Calculations on GaScZn$_{3}$O$_{6}$ (R3m) (absolute temperature 300 K) with r²SCAN yield a median speed (heat carriers along the worst direction) of 2.5 km/s and a median lifetime (heat carriers along the worst direction) of 58 ps.
Calculations on SrAs$_{3}$ (C2/m) with r2SCAN+rVV10 yield a formation energy of -0.7 eV/atom.
With r²SCAN, we obtain for Co$_{2}$Fe$_{15}$Nd$_{2}$ (R-3m) a field gradient Vzz (Co) of -0.83 ×10²¹ V/m², a field gradient's asymmetry (Co) of 0.00, a quadrupole coupling size (Co) of 8.47 MHz and a highest NQR line (Co) of 1.82 MHz.
Calculations on NaMnO4 (P21/c) with r²SCAN yield a mean electron effective mass of 5.50 m_e.
Calculations on LaInGe (Cmcm) with HSE yield a theoretical band gap of 0.0 eV.
Calculations on LiSn2SeS3 (R-3m) with HSE yield a theoretical band gap of 0.0 eV.
With HSE, we obtain for a neutral rhodium-on-cobalt antisite (Rh$_{Co}$) in CoRhTi$_{4}$ (P4/mmm) (cell size N$_{atoms}$ = 24) a density of states within about 0.4 eV of the Fermi level of 0.464 states/eV per atom and a spin polarisation near the Fermi level of 7.40 %.
Calculations on the sodium self-interstitial (Na$_{i}$) in Mg$_{2}$Na$_{14}$Te$_{9}$ (P-3) with r2SCAN+rVV10 with HSE06 band edges yield a transition level above valence band (+1/0) of 2.95 eV and a transition level below conduction band (+1/0) of 0.08 eV.
With r²SCAN, we obtain for Sn$_{3}$Pd$_{3}$Mg (R-3) a formation energy of -0.5 eV/atom.
With r²SCAN, we obtain for Th2Zn17-type Fe$_{17}$Y$_{2}$ a bulk modulus of 138 GPa.
Calculations on W$_{2}$B(001) covered by Al(100) with r2SCAN+rVV10 yield a work of separation of 4.59 J/m², a shortest distance across of 2.61 Å and a contact potential of -0.855 eV.
Calculations on Co$_{2}$NbSc$_{2}$ (Immm) with r²SCAN yield an elastic constant (C44) of 28.0 GPa, an elastic constant (C55) of 52.1 GPa and an elastic constant (C66) of 49.4 GPa.